Simulation summary

Crystal	Symmetry	Method	Remark	Result
Mn5Sb2F30	P-1	r2SCAN+U	-	net moment per formula unit 0.00 μB
Br12 Cs5 Sb2	C2/m	r2SCAN+rVV10	-	total magnetization per formula unit 0.93 μ_B
Nb2 O8 Sn1 Zn1	C2/c	r2SCAN	-	magnetic moment 0.00 μB/formula unit
Ba1 Ca1 Ge1	Pnma	r2SCAN	-	net moment 0.00 μB/formula unit
Ce1 Rh1 Sn2	Cmcm	r2SCAN	-	magnetic moment 0.00 μB/formula unit
As2 Cu3 O8	P-1	HSEsol	not the ground state	total magnetic moment 3.00 μB per formula unit
La3 S4	I-43d	PBE+D3	-	magnetic moment 0.00 μB/formula unit
Ni3 Rh3 Ta2	Amm2	r2SCAN	the magnetic order is undecided	total magnetic moment 0.35 μB per formula unit
Fe3CoSi4	R3	vdW-DF-cx	-	magnetic moment 1.62 μB per formula unit
Mn4 N1	Pm-3m	r2SCAN	-	M_tot 14.01 μB per formula unit
Ag1 Co5 In4 Ni1 Pd1	Pmm2	PBE	another spin order may be lower	total magnetization per formula unit 6.44 μ_B
Co5 Mg2 Ru3 Zr6	Pm	PBEsol	another spin order may be lower	total spin moment 0.89 μB per formula unit
Cd1 Cu2 O4 Zr1	P2/c	r2SCAN	-	magnetic moment per formula unit 0.00 μB
Cu1 Ga4 Mn1	P42/mmc	r2SCAN	-	total spin moment 0.00 μB per formula unit
Cr1 F5 V1	C2/c	r2SCAN+U	-	magnetic moment per formula unit 0.00 μB
MgCdCuZn3O6	P3	r2SCAN	another spin order may be lower	net moment per formula unit 1.00 μB
Ce1 Ni2 P2 Y1	P-3m1	r2SCAN	-	total spin moment per formula unit 0.88 μB
Ga2 Pd6 Pr3	Fmm2	r2SCAN	4f moments left out	magnetic moment 0.00 μB/formula unit
Nb3 S4 Se1	R3m	r2SCAN	the magnetic order is undecided	total magnetic moment 0.7 μB per formula unit
Be4 O5 Sr1	P1	r2SCANh	-	magnetic moment 0.00 μB per formula unit
BiMnTeO6	C2/c	r2SCAN+U	the magnetic order is undecided	total magnetization per formula unit 4.00 μ_B
NaCl-type TmN	-	r2SCAN	4f moments left out	net moment per formula unit 0.00 μB
Au1 Nd1 Sn1	P63mc	r2SCAN+D3(BJ)	other calculations of this phase find no net moment	total magnetic moment 3.35 μB/formula unit
S6 Se4 Sn4 V1	P3m1	HISS	doubtful: the k-mesh, or the interpolation on it, may be too coarse; another spin order may be lower	total spin moment 1.36 μB/formula unit
Al6 Cu1 Ga3 N32 Ta1 V7 Zn14	P1	r2SCAN	-	magnetic moment per formula unit 0.00 μB
Se1 Si1	P21/c	r2SCAN+rVV10	-	net magnetic moment 0.00 μB per formula unit
ErCu3Ni4O12	Im-3	r2SCAN	4f moments left out	net magnetic moment 4.0 μB per formula unit
V2TiMoO8	Cmm2	r2SCAN+rVV10	another spin order may be lower	magnetic moment 4.00 μB per formula unit
Ba2 Pt1	P-3m1	PBEsol	-	total magnetic moment 0.00 μB per formula unit
Cl2 Gd1 P2 Ta1	R-3m	PBE	another spin order may be lower	magnetic moment per formula unit 6.98 μB
C1 Er2 N6 Si4	P21/c	r2SCAN	4f moments left out	total magnetic moment 0.00 μB per formula unit
Y2MnGe3	Pmm2	r2SCAN	-	magnetic moment 3.53 μB/formula unit